Simulation summary

PBEsol gives Pb<sub>2</sub>SrP<sub>2</sub>O<sub>8</sub> in R-3m a conventional cell volume (hexagonal axes, Z = 3) of 514.3 Å³. PBEsol predicts that Li<sub>4</sub>NCl in R-3m has a conventional cell volume (hexagonal axes, Z = 3) of 221.8 Å³. rev-vdW-DF2 predicts that Mg<sub>2</sub>In<sub>2</sub>Se<sub>3</sub>Te<sub>2</sub> in P-3m1 has a conventional cell volume of 257.1 Å³ and a number of formula units Z of 1. rVV10 gives AuInTe<sub>2</sub> (gold indium telluride) in P1 a conventional cell volume of 253.9 Å³ and a number of atoms in the cell of 8. optB88-vdW predicts that intermetallic BaTi<sub>2</sub>Ir<sub>2</sub> in I4/mmm has a conventional cell volume of 216.2 Å³, a number of atoms in the cell of 10 and a volume per atom of 21.62 Å³. LDA predicts that In<sub>5</sub>GaTe<sub>4</sub> (indium gallium telluride) in C2/m has a conventional cell volume of 562.6 Å³ and a number of formula units Z of 2. PBE predicts that intermetallic LiRhIn<sub>2</sub> in Fm-3m has a conventional cell volume of 278.1 Å³ and a number of formula units Z of 4. PET-OMat-S (machine-learned potential) predicts that La2PdNiBi2 in P-6m2 has a conventional cell volume (6 atoms) of 156.9 Å³. PET-OMat-S (machine-learned potential) predicts that SrZrSO<sub>6</sub> in P312 has a conventional cell volume of 121.1 Å³ and a number of formula units Z of 1. PBEsol gives rutile nickelous fluoride (remark: doubtful) a conventional cell volume (Z = 2) of 63.91 Å³ and a volume per atom of 10.65 Å³. TPSS predicts that HfNbGe2 in R-3m has a conventional cell volume (hexagonal axes) of 226.1 Å³, a number of formula units Z of 3 and a volume per atom of 18.84 Å³. PBE gives ZrTiSi2 in Pmc21 a conventional cell volume of 131.5 Å³, a number of formula units Z of 2 and a volume per atom of 16.44 Å³. PBEsol gives SrCaZnS<sub>3</sub> (strontium calcium zinc sulfide) in Cmcm a conventional cell volume of 539.8 Å³ and a number of atoms in the cell of 24. PET-OMat-S+D3(BJ) (machine-learned potential) gives tungsten sulfide tetrabromide in P-1 a conventional cell volume (12 atoms) of 342.0 Å³ and a volume per atom of 28.50 Å³. r2SCAN predicts that Cs<sub>2</sub>SrSnO<sub>3</sub> (cesium strontium tin oxide) in P2<sub>1</sub>/m has a conventional cell volume of 354.1 Å³ and a number of atoms in the cell of 14. LDA gives Ti<sub>3</sub>Si<sub>2</sub> (titanium silicide) in P6<sub>3</sub>mc a conventional cell volume (50 atoms) of 728.0 Å³.